Crystal  Symmetry  Method  Birefringence  Refractive index  measured
Na2Sr2(SO4)3  I213  HSE06, of the electrons alone, at long wavelengths  0.000  1.509  -
trigonal C2 Ca1 Mn1 O6  P-3, No. 147  HSE06, on the structure from r²SCAN+U, of the electrons alone, at long wavelengths  0.148  1.621  C2 Ca1 Mn1 O6 (R-3): refractive index 1.536 (single crystal, at 589 nm, along c); C2 Ca1 Mn1 O6 (kutnahorite, R-3): size of the birefringence 0.19 (at 589 nm)
hexagonal ordered Ba0.25Sr0.75MnO3  P-6m2, No. 187  HSE06, on the structure from r²SCAN+U, of the electrons alone, at long wavelengths  0.304  2.314  -
tetragonal ordered Ge0.5Si0.5S2  I-4, No. 82  r²SCANh, of the electrons alone, at long wavelengths  0.032  2.214  -
trigonal ordered AgIn0.5Ga0.5O2  P-3m1, No. 164  r²SCANh, of the electrons alone, at long wavelengths  0.081  2.233  -
triclinic Gd3 O12 Y5  P1, No. 1  HSE06, on the structure from r²SCAN, of the electrons alone, at long wavelengths  0.001  1.903  -
orthorhombic La1 O3 Tl1  Pnma, No. 62  r²SCAN, of the electrons alone, at long wavelengths  0.068  2.349  -
trigonal O9 Ta2 Zn4  P-3c1, No. 165  r²SCANh, of the electrons alone, at long wavelengths  0.074  2.060  -
Zn2SnGeN4  Pc  r²SCANh, of the electrons alone, at long wavelengths  0.041  2.396  -
monoclinic B4 O9 Sc2  C2, No. 5  r²SCAN, of the electrons alone, at long wavelengths  0.026  1.728  -